{"formula": "La5YSe6", "sg": "C2/m", "xc": "r²SCAN+rVV10", "average partial charge on lanthanum by Bader partitioning [e]": 1.51, "average partial charge on yttrium by Bader partitioning [e]": 1.77, "average partial charge on selenium by Bader partitioning [e]": -1.56}